{"formula": "NaZn(CO3)(OH)", "sg": "Pc", "case": "holes", "xc": "r²SCAN + SOC", "maximum PF/τ at 600 K [×10¹⁰ W/(m K² s)]": 33, "maximum PF/τ at 900 K [×10¹⁰ W/(m K² s)]": 37}
{"formula": "MgBeTe2", "sg": "Pmn21, No. 31", "case": "electrons as charge carriers", "xc": "r²SCAN + SOC", "maximum S²σ/τ at 300 K for abs(S) ≥ 100 μV/K [×10¹⁰ W/(m K² s)]": 3.8, "maximum S²σ/τ at 600 K for abs(S) ≥ 100 μV/K [×10¹⁰ W/(m K² s)]": 20}
{"formula": "CsLuCdTe3", "sg": "Cmcm, No. 63", "case": "electrons as charge carriers", "xc": "r²SCAN + SOC", "maximum PF/τ at 300 K [×10¹⁰ W/(m K² s)]": 8.3, "maximum PF/τ at 600 K [×10¹⁰ W/(m K² s)]": 18, "maximum PF/τ at 900 K [×10¹⁰ W/(m K² s)]": 28}
{"formula": "RhSbP", "sg": "P21/c, No. 14", "case": "p-type transport", "xc": "r²SCAN + SOC", "remark": "The undoped crystal's own electrons and holes change the coefficient by 10 μV/K or more up to 10¹⁸ per cm³ at 600 K and up to 10¹⁹ at 900 K, and the second set's often at heavier doping and lower temperature too. Those values hang on the gap, and on giving electrons and holes the same relaxation time. r2SCAN usually makes a gap too narrow. HSE06 gives these bands a gap of 0.71 eV", "maximum PF/τ at 300 K [×10¹⁰ W/(m K² s)]": 19, "maximum PF/τ at 600 K [×10¹⁰ W/(m K² s)]": 52, "maximum PF/τ at 900 K [×10¹⁰ W/(m K² s)]": 82}